According to PET-OMat-S (machine-learned potential), CCo2InRu in Cmmm, no. 65 has a conventional cell volume (10 atoms) of 121.8 Å³.